formula, symmetry, system, functional, remark, "κL along b at 300 K (BTE, HSE06, one element's mass modified) [W m-1 K-1]", HSE06 phonon thermal conductivity in the c direction at 300 K from the Boltzmann transport equation with the mass of one atomic species changed [W m-1 K-1]
La2SeSn, I4_1/amd, "temperature: 300, mass of: La, mass: 300.0", "Boltzmann equation in the hybrid HSE06, with La's mass set to 300", "without scattering by electrons; metallic, and in good metals electrons carry most of the heat; the lattice part leaves out scattering by electrons, so may be too high", 5.75, 4.89